DFT results

Task: estimate the DFT-HSE06 result for Ga2AlSb3 [F222].
Answer: calculated bandgap 0.00 eV

Task: estimate the DFT-r2SCAN result for La6CoIn [C2/m].
Answer: interband ε2 at 3 eV 11 and interband ε2 at 5 eV 5.9

Q: What does r2SCAN+U give for Bi17W3O34 [P1]?
A: The O 2p orbital occupancy per atom is 5.0 and the occupied O 2p band center relative to the valence band maximum is -3.66 eV.

Q: What does DFT-PBEsol give for Ga4AsPSb2 [I-4] (+1.5% axial strain along [100] at fixed cross-section)?
A: The calculated Eg^dir is 0.324 eV.